TlUTe2Br (space group P21/m) / r2SCAN+rVV10 / energy above the convex hull: 75 meV/atom / cohesive energy: 3.91 eV/atom / calculated density: 6.95 g/cm^3 / ΔHf (incl. SOC): -0.927 eV/atom
CaCoO3 (space group P-1) / r2SCAN+U / energy above the convex hull: 100 meV/atom / calculated density: 4.31 g/cm^3
AcAmZr2O7 (space group Imma) / r2SCAN / energy above the convex hull: 4 meV/atom / cohesive energy: 7.02 eV/atom / calculated density: 7.97 g/cm^3 / ΔHf (incl. SOC): -3.662 eV/atom
KAgB2Br8 (space group R-3) / r2SCAN+rVV10 / energy above the convex hull: 14 meV/atom / cohesive energy: 3.15 eV/atom / calculated density: 4.21 g/cm^3
Ca2Mg(BO3)2 (space group C2/m) / r2SCAN / energy above the convex hull: 7 meV/atom / cohesive energy: 6.26 eV/atom / calculated density: 3.24 g/cm^3
KGdZnS3 (space group Cmcm) / r2SCAN+rVV10 / energy above the convex hull: 35 meV/atom / cohesive energy: 4.42 eV/atom / calculated density: 4.06 g/cm^3
Be2GeCl6 (space group C2/c) / r2SCAN / energy above the convex hull: 58 meV/atom / cohesive energy: 3.49 eV/atom / calculated density: 2.47 g/cm^3
RbSeS4 (space group P-1) / r2SCAN+rVV10 / energy above the convex hull: 53 meV/atom / cohesive energy: 3.02 eV/atom / calculated density: 2.91 g/cm^3
Cs3Na2I5 (space group Immm) / r2SCAN+rVV10 / energy above the convex hull: 23 meV/atom / cohesive energy: 2.83 eV/atom / calculated density: 4.13 g/cm^3 / ΔHf (incl. SOC): -1.634 eV/atom
SrLuCuSeS2 (space group Cmcm) / r2SCAN / energy above the convex hull: 19 meV/atom / cohesive energy: 4.92 eV/atom / calculated density: 5.81 g/cm^3
SrLaMnN4 (space group P21/m) / r2SCAN / energy above the convex hull: 71 meV/atom / cohesive energy: 4.92 eV/atom / calculated density: 5.11 g/cm^3
Cs2LiInAs2 (space group Ibam) / r2SCAN+rVV10 / energy above the convex hull: 8 meV/atom / cohesive energy: 2.71 eV/atom / calculated density: 4.85 g/cm^3